Calculated properties

Q: What does DFT (r2SCAN) give for kiddcreekite Cu6SnWS8 (temperature: 600 K)?
A: The median phonon MFP for thermal transport is 62 nm, the median group velocity of heat-carrying phonons is 1.9 km s⁻¹ and the κ-weighted median phonon relaxation time is 28 ps.

Task: estimate the DFT (r2SCAN) result for sodium metaphosphate [#2].
Answer: K_0 49 GPa

Task: estimate the DFT (r2SCAN) result for Fe2Ge [Pnma] (remark: metallic, and in good metals electrons carry most of the heat).
Answer: bulk-to-shear modulus ratio 2.32, longitudinal speed of sound 4.67 km s⁻¹, sound velocity v_T (shear mode) 2.44 km s⁻¹, v_m 2.73 km s⁻¹, Debye characteristic temperature 348 K and minimum lattice contribution to the thermal conductivity 0.98 W/(m·K)

Task: estimate the DFT (r2SCAN) result for Ba2Nb2TeO10 [#61].
Answer: bulk-to-shear modulus ratio 1.81, longitudinal speed of sound 5.09 km s⁻¹, sound velocity v_T (shear mode) 2.87 km s⁻¹, v_m 3.19 km s⁻¹, Debye characteristic temperature 385 K and minimum lattice contribution to the thermal conductivity 0.99 W/(m·K)

Task: estimate the DFT (r2SCAN) result for Co2Zn [#139].
Answer: maximum ρλ over the transport axes 10.6 ×10⁻¹⁶ Ω m² and spin polarization of the current 74 %

Q: What does DD-RSH-CAM give for antisite Al on the Si sublattice (Al_{Si}) in anorthite (CAS2) [#2] (atomic position 2i: 0.4, 0.76, 0.45)?
A: The donor level (+1/0) above E_v is 1.93 eV, the donor level (+1/0) below E_c is 7.54 eV, the acceptor level (0/-1) above E_v is 3.00 eV and the acceptor level (0/-1) below E_c is 6.48 eV.

Q: What does hybrid DFT (HSE06) give for negative charge carriers (e⁻) in neodymium hydroxychloride [#11]?
A: The absolute Seebeck coefficient S(T = 600 K) at doping level N = 1e+18 cm⁻³ is -578 uV/K, the absolute Seebeck coefficient S(T = 600 K) at doping level N = 1e+19 cm⁻³ is -381 uV/K, the absolute Seebeck coefficient S(T = 600 K) at doping level N = 1e+20 cm⁻³ is -196 uV/K and the absolute Seebeck coefficient S(T = 600 K) at doping level N = 1e+21 cm⁻³ is -74 uV/K.

Task: estimate the DFT (r2SCAN) result for Y2Mn5Co12 [R-3m].
Answer: maximum ρλ over the transport axes 26.5 ×10⁻¹⁶ Ω m² and spin polarization of the current 81 %

Q: What does MACE-MPA-0 (machine-learned potential) give for SnSi5 [#156] (+3% biaxial strain parallel to (0001), zero out-of-plane strain)?
A: The elastic strain energy is 21.86 meV atom⁻¹ and the ⟨σ_∥⟩ (tension positive) is 4.846 GPa.

Q: What does hybrid DFT (HSE06) give for Zn2TiSnO6 [#146]?
A: The wavenumber of the lowest-lying optical phonon at the Brillouin zone centre (negative if imaginary) is 100.2 cm-1.

Task: estimate the hybrid DFT (HSE06) result for ordered AgIn0.5Al0.5Te2 [#82].
Answer: calculated bandgap energy 1.52 eV

Task: estimate the DFT (r2SCAN) result for the (101) surface of TiMnH [P4/mmm].
Answer: electron work function 4.36 eV